Crystal	Space group	Theory	Atomic volume [A^3/atom]
hexagonal Mg<sub>5</sub>Ni<sub>9</sub>P<sub>7</sub>	P-6	r²SCAN	12.8